DFT results

Q: What does r2SCAN give for Hg1 Mg1 P4 Sn2 (space group I-4)?
A: The electronic permittivity by r2SCAN is 10.59.

Task: estimate the r2SCAN+rVV10 result for BaSe (space group Pm-3m).
Answer: shear modulus 23.2 GPa, Young's modulus 59.4 GPa, Poisson ratio 0.28, density 5.82 g/cm³, hydrostatic bulk modulus 45.4 GPa and universal anisotropy index 2.5
When BaSe (Fm-3m) is measured, the density is 4.937 g/cm³ and the bulk modulus is 39.6 GPa (298 K, isothermal).

Task: estimate the r2SCAN result for the (0001) face of strontium-intercalated graphite (SrC6) (terminated by Sr over 6 C and, on the other side, terminated by 6 C over Sr).
Answer: mean surface energy 0.35 J/m² and mean tensile surface stress averaged over directions 1.9 N/m

Q: What does r2SCAN give for Au2 La1 Si2 (space group I4/mmm)?
A: The states at the Fermi level per eV per atom of its element (La 5d) is 0.35, the states at the Fermi level per eV per atom of its element (La 4f) is 0.098, the states at the Fermi level per eV per atom of its element (Au 5d) is 0.082 and the states at the Fermi level per eV per atom of its element (Si 3p) is 0.25.

Q: What does HSE06 give for AlPt2Si2 (space group C2/m)?
A: The formation energy is -0.66 eV per atom.

Q: What does DD-RSH-CAM give for As1 Ru1 Se1 (space group P21/c) (using the FeAsSe cell parameters)?
A: The calculated band gap is 1.28 eV.

Task: estimate the r2SCAN result for As2 Hf1 Y1 (space group R-3m).
Answer: formation energy -1.47 eV per atom

Q: What does PBEsol+D3 give for the (001) face of Cu1 K1 S1 (space group Pnma) (15.5-Å-thick slab)?
A: The calculated band gap is 1.51 eV.

Task: estimate the r2SCAN result for SrTaF6 (space group R-3m).
Answer: magnetic moment 0.00 μB per atom

Q: What does HSE06 give for Mg1 O5 Se2 (space group Pbcn)?
A: The calculated least direct gap is 4.40 eV and the calculated band gap with spin-orbit coupling is 4.39 eV.

Task: estimate the r2SCAN result for the (411) face of Ni4 Si7 Ti4 (space group I4/mmm) (non-spin-polarized).
Answer: work function 4.72 eV

Task: estimate the r2SCAN+rVV10 with HSE06 band edges result for a vacancy on the antimony sublattice (V(Sb)) in anti-Ruddlesden-Popper Ca4Sb2O (remark: further charges may be stable).
Answer: unpaired electrons (charge +2) 1 and unpaired electrons (charge +1) 0.00

Task: estimate the optB88-vdW result for Ca1 Mg1 Se2 (space group P4/mmm) ((100) biaxial strain, ε = -1.5%).
Answer: volume 23.4 Å³ per atom

Task: estimate the DD-RSH-CAM result for Al1 Cd1 N1 O1 (space group Pmc21) (using the ZnAlNO cell parameters).
Answer: calculated band gap 3.33 eV

Task: estimate the r2SCAN result for In1 Pt3 Si4 Y2 (space group P-4m2).
Answer: reflectance (450 nm) 46 %, reflectance (550 nm) 44 %, reflectance (633 nm) 46 % and reflectance (650 nm) 47 %

Task: estimate the r2SCAN result for B2 AgZn.
Answer: absorption of a small sphere in water (400 to 700 nm) 22 μm²/μm³ and absorption of a small sphere in water (700 to 1350 nm) 0.49 μm²/μm³